Calculated properties

1. tetragonal AlAuMg2Te4 (I-42m): MACE-MPA-0 (machine-learned potential) cell volume V (Z = 2) 523.9 Å³